Simulation summary

CaTiV(PO₄)₃ (space group Cc) by r2SCAN+U -> formation energy relative to the convex hull 0.0 meV atom⁻¹, calculated density 3.05 g cm⁻³
MnAs2Te4 (space group C2/m) by r2SCAN+rVV10 -> formation energy relative to the convex hull 41 meV atom⁻¹, cohesive energy (E_coh) 2.94 eV/atom, calculated density 5.98 g cm⁻³, spin-orbit-corrected formation energy per atom -0.133 eV/atom
K2ZrBr2Cl4 (space group C2/m) by r2SCAN+rVV10 -> formation energy relative to the convex hull 7 meV atom⁻¹, cohesive energy (E_coh) 3.92 eV/atom, calculated density 2.99 g cm⁻³
Ac₂FeRhO₆ (space group P2₁/c) by r2SCAN+U -> formation energy relative to the convex hull 0.0 meV atom⁻¹, calculated density 9.17 g cm⁻³, spin-orbit-corrected formation energy per atom -2.656 eV/atom
Sr₃EuZr₄O₁₂ (space group Pm) by DFT (r2SCAN) -> formation energy relative to the convex hull 1 meV atom⁻¹, cohesive energy (E_coh) 6.81 eV/atom, calculated density 5.83 g cm⁻³
RbMgHF₂ (space group P4/mmm) by DFT (r2SCAN) -> formation energy relative to the convex hull 20 meV atom⁻¹, cohesive energy (E_coh) 3.76 eV/atom, calculated density 3.66 g cm⁻³
SrNi(CN)₄·5H₂O (space group C2/m) by r2SCAN+rVV10 -> formation energy relative to the convex hull 178 meV atom⁻¹, cohesive energy (E_coh) 4.51 eV/atom, calculated density 2.13 g cm⁻³
SrMnF₆ (space group Fm3̄m) by r2SCAN+U -> formation energy relative to the convex hull 48 meV atom⁻¹, calculated density 2.85 g cm⁻³ [experiment: SrMnF6 (BaGeF6 type, R-3m): density = 4.43 g/cm³ (powder, X-ray density)]
Er₃CuSiS₇ (space group P6₃) by DFT (r2SCAN) (remark: 4f levels left out) -> formation energy relative to the convex hull 0.0 meV atom⁻¹, calculated density 5.77 g cm⁻³ [experiment: density = 5.785 g/cm³ (hexagonal, calculated from X-ray cell)]
Cs3RbK2As2 (space group P3m1) by r2SCAN+rVV10 -> formation energy relative to the convex hull 3 meV atom⁻¹, cohesive energy (E_coh) 1.86 eV/atom, calculated density 3.51 g cm⁻³
RbLiBaCl₄ (space group P2₁/m) by r2SCAN+rVV10 -> formation energy relative to the convex hull 32 meV atom⁻¹, cohesive energy (E_coh) 3.95 eV/atom, calculated density 3.22 g cm⁻³
RbAcSeS (space group R3m) by r2SCAN+rVV10 -> formation energy relative to the convex hull 40 meV atom⁻¹, cohesive energy (E_coh) 4.71 eV/atom, calculated density 5.10 g cm⁻³, spin-orbit-corrected formation energy per atom -2.096 eV/atom
NaSr₃UO₆ (space group R3̄c) by r2SCAN+U -> formation energy relative to the convex hull 0.0 meV atom⁻¹, calculated density 5.86 g cm⁻³
garnet-type Ca₃Ga₂Ge₃O₁₂ by DFT (r2SCAN) -> formation energy relative to the convex hull 0.0 meV atom⁻¹, cohesive energy (E_coh) 5.35 eV/atom, calculated density 4.83 g cm⁻³
Ba₂CaCoV₂F₁₄ (space group C2/c) by r2SCAN+U -> formation energy relative to the convex hull 0.0 meV atom⁻¹, calculated density 4.51 g cm⁻³
HgMnTeO₆ (space group P312) by r2SCAN+U -> formation energy relative to the convex hull 0.0 meV atom⁻¹, calculated density 7.17 g cm⁻³, spin-orbit-corrected formation energy per atom -1.254 eV/atom